DFT results

At the r²SCAN shifted to the HSE06 gap level, the lanthanum bismuth oxide La2BiO5 (C2, monoclinic) shows an index of refraction at 30° to the a-axis for a wavelength of 589 nm of 2.22, a n(589 nm) at 34° from c of 2.25 and an index of refraction for b-polarized light (589 nm) of 2.26.

According to r²SCAN+rVV10 shifted to the HSE06 gap, Sr(OH)Cl·2H2O (P4/nmm, tetragonal) has a refractive index perpendicular to the c axis at 589 nm of 1.64 and a refractive index along the c axis at 589 nm of 1.63.

At the r²SCAN+rVV10 shifted to the HSE06 gap level, CeNa2GeSe4 (P2/m, monoclinic) shows a refractive index at 589 nm nearly normal to the ab plane of 2.90, an index of refraction at 3° to the a-axis for a wavelength of 589 nm of 3.24 and an index of refraction for b-polarized light (589 nm) of 3.45.

At the r²SCAN shifted to the HSE06 gap level, the hafnium zirconium oxide Hf7ZrO16 (P1, triclinic) shows an index of refraction at 589 nm for light polarized perpendicular to the ab-plane of 2.11, an index of refraction at 43° to the a-axis for a wavelength of 589 nm of 2.12 and an index of refraction at 44° to the b-axis for a wavelength of 589 nm of 2.17.